DFT results

AgZnVS2O2 (C2, no. 5) was studied in PBEsol+U, where its unit cell volume (Z = 2) equals 256.3 Å³. PtAg3 (Pm-3m, no. 221) was studied in r2SCAN+D3(BJ)-ATM+SOC, where its unit cell volume equals 65.65 Å³, its number of atoms in the cell equals 4 and its volume per atom equals 16.41 Å³. Within PET-OMat-S (machine-learned potential), FeSi-type OsSi is found to have a unit cell volume of 110.2 Å³ and a number of formula units Z of 4. Within rev-vdW-DF2, Hg4TeI2 (Fmm2, no. 42) is found to have a unit cell volume of 966.8 Å³, a number of atoms in the cell of 28 and a volume per atom of 34.53 Å³. Within HSE06 hybrid DFT, Co3RuPd4Si4 (I-42m, no. 121) is found to have a unit cell volume (24 atoms) of 320.3 Å³. AuCu4In (Cmmm) was studied in r2SCAN meta-GGA, where its unit cell volume (Z = 2) equals 167.7 Å³ and its volume per atom equals 13.97 Å³. Nb4MoAl (P4/mmm) was studied in r2SCAN+rVV10, where its unit cell volume (6 atoms) equals 102.2 Å³. L12 FePt3 (Pm-3m, no. 221) was studied in MEAM (force field) (remark: not the ground state), where its unit cell volume (Z = 1) equals 56.80 Å³.